{"formula": "Ce₄Si₂O₇Se₃", "sg": "I4₁/amd, #141", "xc": "DFT (r2SCAN)", "ΔE_hull [meV per atom]": 0.0, "atomization energy per atom [eV/atom]": 6.38, "density [g/cc]": 5.89}
{"formula": "Sr6Gd2Al4O15", "sg": "C2", "xc": "DFT (r2SCAN)", "ΔE_hull [meV per atom]": 2, "atomization energy per atom [eV/atom]": 6.11, "density [g/cc]": 5.01}
{"formula": "Na₂CaMgSb₂", "sg": "Pmc2₁, #26", "xc": "r2SCAN+rVV10", "ΔE_hull [meV per atom]": 0.0, "atomization energy per atom [eV/atom]": 2.81, "density [g/cc]": 3.55, "energy of formation including the spin-orbit interaction [eV/atom]": -0.828}
{"formula": "Sr₂CrSnO₆", "sg": "P4/mmm, #123", "xc": "r2SCAN+U", "ΔE_hull [meV per atom]": 65, "density [g/cc]": 5.95, "energy of formation including the spin-orbit interaction [eV/atom]": -2.550}
{"formula": "SrY₂GeN₄", "sg": "Cmcm, #63", "xc": "DFT (r2SCAN)", "ΔE_hull [meV per atom]": 68, "atomization energy per atom [eV/atom]": 5.41, "density [g/cc]": 5.51}
{"formula": "h-LuFeO₃", "sg": "P6₃cm, #185", "xc": "r2SCAN+U", "ΔE_hull [meV per atom]": 0.0, "density [g/cc]": 7.69, "measured": "LuFeO3 (Pnma): density 8.46 g/cm³ (single crystal, X-ray density, X-ray diffraction)"}
{"formula": "NaPr₂(SO₄)₂F₃", "sg": "C2/c, #15", "xc": "DFT (r2SCAN)", "remark": "4f levels left out", "ΔE_hull [meV per atom]": 0.0, "density [g/cc]": 4.57}
{"formula": "CsNa(BH4)2", "sg": "R-3m", "xc": "DFT (r2SCAN)", "ΔE_hull [meV per atom]": 8, "atomization energy per atom [eV/atom]": 3.15, "density [g/cc]": 2.13}
{"formula": "K3Tm2BiSe6", "sg": "C2/m", "xc": "r2SCAN+rVV10", "remark": "4f levels left out", "ΔE_hull [meV per atom]": 1, "density [g/cc]": 5.54, "energy of formation including the spin-orbit interaction [eV/atom]": -1.648}
{"formula": "TiVRhIn", "sg": "F4̄3m, #216", "xc": "DFT (r2SCAN)", "ΔE_hull [meV per atom]": 0.0, "atomization energy per atom [eV/atom]": 4.82, "density [g/cc]": 8.20}
{"formula": "TlPbAcBr₆", "sg": "P4₂nm, #102", "xc": "r2SCAN+rVV10", "ΔE_hull [meV per atom]": 120, "atomization energy per atom [eV/atom]": 3.54, "density [g/cc]": 5.03, "energy of formation including the spin-orbit interaction [eV/atom]": -1.463}
{"formula": "Ca(OH)I·4H₂O", "sg": "P1̄, #2", "xc": "r2SCAN+rVV10", "ΔE_hull [meV per atom]": 0.0, "atomization energy per atom [eV/atom]": 3.77, "density [g/cc]": 2.60, "energy of formation including the spin-orbit interaction [eV/atom]": -1.330}
{"formula": "YCrI₆", "sg": "C2, #5", "xc": "r2SCAN+U+rVV10", "ΔE_hull [meV per atom]": 28, "density [g/cc]": 4.86, "energy of formation including the spin-orbit interaction [eV/atom]": -1.051}
{"formula": "C13H10INO4", "sg": "P-1", "xc": "r2SCAN+rVV10", "ΔE_hull [meV per atom]": 271, "atomization energy per atom [eV/atom]": 5.11, "density [g/cc]": 2.02, "energy of formation including the spin-orbit interaction [eV/atom]": -0.235}
{"formula": "KMgMnCl₅", "sg": "C2/c, #15", "xc": "r2SCAN+U+rVV10", "ΔE_hull [meV per atom]": 52, "density [g/cc]": 2.37}
{"formula": "AgIn₄AlSe₈", "sg": "P4̄2m, #111", "xc": "r2SCAN+rVV10", "ΔE_hull [meV per atom]": 12, "atomization energy per atom [eV/atom]": 3.47, "density [g/cc]": 5.26}